DFT results

SnHgS2 in R-3m
functional: r²SCAN
conventional cell volume (hexagonal axes): 317.5 Å³
number of formula units Z: 3

HfS2 in Fd-3m
functional: r²SCAN
conventional cell volume (48 atoms): 1102 Å³

Mn2Co4Al3In3 in I4/mmm
functional: HISS
remark: doubtful
conventional cell volume (24 atoms): 377.6 Å³
volume per atom: 15.73 Å³

SnCdK$_{2}$I$_{6}$ in R3
functional: PBEsol
conventional cell volume (hexagonal axes, Z = 3): 1231 Å³

TiCr$_{2}$S$_{4}$ in C2/m
functional: MACE-MPA-0 (machine-learned potential)
conventional cell volume (Z = 2): 238.9 Å³
volume per atom: 17.07 Å³

Cu$_{2}$CaF$_{8}$ in I422
functional: r²SCAN
conventional cell volume: 290.0 Å³
number of formula units Z: 2

chalcopyrite AlAgS$_{2}$
functional: TPSSh
conventional cell volume: 342.6 Å³
number of formula units Z: 4

Al$_{2}$NP in R3m
functional: HSEsol
conventional cell volume (hexagonal axes): 176.7 Å³
number of atoms in the cell: 12
volume per atom: 14.72 Å³